With r2SCAN, we obtain for the (001) surface of MgGaAs (space group C2) (22.5 Å film) a surface IP of 3.44 eV. With TASK, we obtain for the (11-20) surface of RbAlSbH (space group R3m) (8.7 Å film) a surface IP of 3.71 eV. Calculations on the (01-15) facet of Zr2Ru3Sb2 (space group R3m) (outermost layer Sb, subsurface Ru, from the bulk band edges) with r2SCAN yield a surface IP of 4.08 eV. Calculations on the (10-1) facet of HfSe3 (space group P21/m) (outermost layer Se, subsurface 2 Se, from the bulk band edges) with r2SCAN+rVV10 yield a surface IP of 5.33 eV. Calculations on the (10-11) facet of Ag3BiTe3 (space group R-3) (outermost layer Te, subsurface Ag, from the bulk band edges) with r2SCAN+rVV10 yield a surface IP of 5.15 eV. Calculations on the (0001) facet of Sb2Te3 (space group P-3m1) (outermost layer Te, subsurface Sb, from the bulk band edges) with r2SCAN+rVV10 yield a surface IP of 4.67 eV. Calculations on the (011) facet of ZnSnAsP (space group I212121) (outermost layer half a plane of As, subsurface Zn, from the bulk band edges) with r2SCAN yield a surface IP of 4.71 eV. Calculations on a 2D form of Cu2MoSe4 (space group I-42m) (2L) with optB86b-vdW yield a surface IP of 5.37 eV.